First-principles data

film of cubic Li2S(111) on InSe(0001) [P-6m2] by r2SCAN+rVV10 -> work of separation 0.310 J/m², shortest distance across 2.73 Å, interface dipole -0.0803 eV
Fm-3m NaF(100) on I4/mmm Sr2TiO4(001) by r2SCAN+rVV10 -> work of separation 0.491 J/m², shortest distance across 2.39 Å, interface dipole -0.260 eV